{"formula": "ordered RbI0.8Br0.2", "sg": "Immm", "xc": "r2SCAN + spin-orbit coupling", "spin-splitting energy ΔE (VB) [meV]": 0.00, "coefficient α of the SOC-induced valence-band spin splitting [eV Å]": 0.00, "conduction band spin-splitting energy [meV]": 0.00, "conduction-band spin-splitting constant α [eV Å]": 0.00}